Within r2SCAN, Y₃MgCu₄ [R3̄m] is found to have an ωp of 4.09 eV, an RMS Fermi velocity of 4.53 ×10⁵ m/s, a resistivity–mean free path product (ρλ) of 14.5 ×10⁻¹⁶ Ω m², a lowest Drude plasma frequency of 4.03 eV, a maximum plasma frequency of 4.21 eV and a figure of merit ρλ along the optimal transport axis of 14.2 ×10⁻¹⁶ Ω m².
Within r2SCAN, orthorhombic perovskite lanthanum indate is found to have a W_adh with Ag(001) (DFT, r²SCAN) of 0.65 J/m^2.
Within r²SCAN+U, Ca₂Mn(BO₃)₂ [P1̄] is found to have a Vzz(Ca) of -0.94 ×10²¹ V/m², a (Vxx − Vyy)/Vzz at the Ca site of 0.88, a magnitude of the Ca quadrupole coupling constant of 0.929 MHz, a highest NQR transition frequency for Ca of 0.183 MHz, a Vzz(Mn) of -3.06 ×10²¹ V/m² and a (Vxx − Vyy)/Vzz at the Mn site of 0.43.
a lanthanum vanadate(001) slab [I4₁/a] (11.9 Å slab) was studied in HSE06, where its calculated minimum direct band gap equals 4.626 eV.
an ordered Hf₀.₅Ti₀.₅O₂(110) slab [Pbcn] was studied in r2SCAN, where its surface energy equals 1.1 J/m^2.
Within PBEsol, Ca₃PBr₃ [Pm3̄m] (under uniaxial strain of -1.5% in the [001] direction) is found to have a softest optical mode frequency at q = 0 (negative if unstable) of 33.59 1/cm, a ⟨ε∞⟩ of 5.238 and a n_avg (long-wavelength limit, mean over directions) of 2.289.
Zr3TiSb4 [R3] was studied in r2SCAN, where its E_form equals -0.7 eV atom⁻¹.
A nitrogen vacancy defect (Vac_N) in In₂AlN₃ [Cmc2₁] was studied in r²SCAN, against HSE06's band edges, where its depth of the deepest CTL from the closest band edge equals 0.47 eV.